Crystal  Space group  Functional  Remark  Result
Zr5Ge3  P63/mcm  DFT (r2SCAN)  -  volume of the unit cell 317.5 Å³; number of atoms in the cell 16
Pt2SeTe3  Pm  PW91  -  conventional cell volume 152.2 Å³; number of formula units Z 1
Sn2MgS2Se  Immm  hybrid DFT (HSE06)  -  volume of the unit cell (12 atoms) 279.2 Å³
Sn3Rh3Fe2Ti2Zr  P3m1  DFT (r2SCAN)  -  conventional cell volume (11 atoms) 183.1 Å³
IrPtSi2  Pmn21  DFT-PBEsol  -  cell volume 116.0 Å³; number of atoms in the cell 8
ZrKCs2OH5  I4mm  DFT (r2SCAN)  -  conventional cell volume (Z = 2) 414.0 Å³; volume per atom 20.70 Å³
AgCsF3  I4/mcm  DFT-PBEsol  -  volume of the unit cell 344.2 Å³; number of atoms in the cell 20
Cu3Ru2  I4/mmm  hybrid DFT (HSE06)  -  unit-cell volume (Z = 2) 125.9 Å³
ZnSeO3  Pnma  DFT-PBEsol  -  unit-cell volume (Z = 4) 225.7 Å³
Ni2Pd2Pt3  R3m  DFT-PBE  -  volume of the unit cell (hexagonal axes, Z = 3) 302.6 Å³
cubic perovskite PbRbCl3  Pm-3m  DFT-PBE  -  cell volume 186.2 Å³; number of formula units Z 1
Cd4SSe3  Pmn21  HISS  -  cell volume 441.6 Å³; number of atoms in the cell 16; volume per atom 27.60 Å³
CaI2  Pnma  DFT (LDA)  -  volume of the conventional unit cell 445.3 Å³; number of atoms in the cell 12
GaTi3B8  P6/mmm  DFT (r2SCAN)  -  cell volume (12 atoms) 103.3 Å³
scacchite (MnCl2)  R-3m  vdW-DF-cx  -  unit-cell volume (hexagonal axes) 203.6 Å³; number of atoms in the cell 9
NbTaTh2N6  P21/c  DFT (r2SCAN)  -  volume of the unit cell 262.4 Å³; number of formula units Z 2
Cd3LiPS6  Cc  DFT (r2SCAN)  -  conventional cell volume (Z = 4) 996.6 Å³; volume per atom 22.65 Å³
Li6HgSi3Te2S8  C2  DFT (r2SCAN)  -  unit-cell volume (40 atoms) 870.8 Å³
Th3P2Te  P63/mmc  DFT (r2SCAN)  -  volume of the unit cell (12 atoms) 328.8 Å³
IrCu  P4/mmm  DFT (LDA)  -  cell volume (2 atoms) 25.17 Å³
Al8CoZr2  P4/mmm  OFR2  -  volume of the conventional unit cell (Z = 1) 177.9 Å³
NbZrHfSe6  P3m1  PET-OMat-S (machine-learned potential)  doubtful: it relaxed to a cell whose proportions differ from the given one's by over 8%  conventional cell volume (9 atoms) 209.5 Å³; volume per atom 23.27 Å³
Mg16Sr3  P63/mmc  DFT (r2SCAN)  -  unit-cell volume 1022 Å³; number of formula units Z 2
ordered AgGaS0.5Se1.5  C2  PET-OMAD-S (machine-learned potential)  -  cell volume 373.9 Å³; number of atoms in the cell 16; volume per atom 23.37 Å³
rhombohedral Zn2GeO4  -  optB88-vdW  -  cell volume V (hexagonal axes, Z = 18) 1719 Å³
InGa4Al2As7  R3m  DFT-PBEsol  -  unit-cell volume (hexagonal axes, Z = 3) 988.3 Å³; volume per atom 23.53 Å³
Zn3Pb3Se5Te  P3m1  hybrid DFT (HSE06)  -  cell volume 375.6 Å³; number of atoms in the cell 12
Pd8Hf  I4/mmm  mBEEF  -  conventional cell volume (18 atoms) 271.3 Å³; volume per atom 15.07 Å³
ordered W0.5Mo0.5N  P-3m1  DFT-PBEsol  -  unit cell volume (4 atoms) 39.73 Å³
Na3PaNp2Se6  C2/m  r2SCAN+rVV10  -  unit cell volume 630.0 Å³; number of formula units Z 2; volume per atom 26.25 Å³
rock-salt CrN  Fm-3m  DFT-PBE  not the ground state; doubtful  conventional cell volume (Z = 4) 71.89 Å³
AgPd2HfLi2  P4/mmm  DFT (r2SCAN)  -  unit cell volume 94.80 Å³; number of atoms in the cell 6